At the optB88-vdW level, cubic BTO (Pm-3m) shows a volume of the unit cell of 64.99 Å³ and a number of atoms in the cell of 5.
At the PBE+U level, TlCo6InO8 (I4/m) shows a volume of the unit cell of 417.6 Å³ and a number of formula units Z of 2.
At the PBE+D3 level, cubic perovskite RbMgF3 shows a volume of the unit cell (5 atoms) of 70.48 Å³.
According to GGA-PBEsol, tetragonal SnHfSrBaO6 (P42/mmc) has a volume of the unit cell of 277.8 Å³ and a number of atoms in the cell of 20.
At the r2SCAN+rVV10 level, trigonal magnesium hydroxyfluoride (Mg(OH)F) (P-3m1) shows a volume of the unit cell (8 atoms) of 73.36 Å³ and a volume per atom of 9.170 Å³.
According to r2SCAN+U, orthorhombic FeMnSiO4 (Ima2) has a volume of the unit cell (Z = 8) of 588.0 Å³.
At the rVV10 level, YAuSTe (R-3m) shows a volume of the unit cell (hexagonal axes, 24 atoms) of 660.3 Å³.
According to r²SCAN, Zr2Ir3In2 (R3m) has a volume of the unit cell (hexagonal axes) of 397.3 Å³ and a number of atoms in the cell of 21.